Calculated properties

AgReO3 [Pn-3] was studied in r²SCAN (remark: the magnetic order is undecided), where its total magnetic moment per atom equals 0.06 μB/atom.

Within r²SCAN with HSE06 band edges, Sr at the Ag position in AgNb3O8 [Ibam] (in equilibrium with the competing phases the host would decompose into) (remark: further charges may be stable) is found to have a formation energy at the VBM for charge state +1 of -1.24 eV and a formation energy at the VBM for charge state 0 of 1.79 eV.

Within Boltzmann equation in r²SCAN, with Se's mass set to 127.6, CuZn2AlSe4 [I-42m] (temperature: 300, mass of: Se, mass: 127.6) is found to have a relative coherence contribution to the lattice thermal conductivity at room temperature (BTE, r2SCAN, one element's mass changed) of 1.04 %, a four-phonon contribution to the total scattering rate of heat-carrying phonons at room temperature with one element's mass modified (BTE, r2SCAN) of 16.3 %, a phonon MFP at 50% κ_L accumulation at room temperature from the r2SCAN BTE with the atomic mass of one element modified of 172.5 nm, a κ_L along a at room temperature (BTE, r2SCAN, one element's mass modified) of 10.08 W/m-K, a phonon thermal conductivity along the b axis at room temperature from r²SCAN Boltzmann transport calculations with the mass of one atomic species modified of 10.08 W/m-K and a lattice thermal conductivity along the c axis at room temperature (BTE, r2SCAN, one element's mass modified) of 10.79 W/m-K.

amorphous 53.7Ta2O5·31.5Y2O3·14.8ZrO2 was studied in r²SCAN+rVV10 (remark: a learned potential made the glass; this method failed its lab check; its conductivities tend to be low), where its vibrational thermal conductivity at 600 K in the Allen–Feldman model equals 0.902 W/m-K.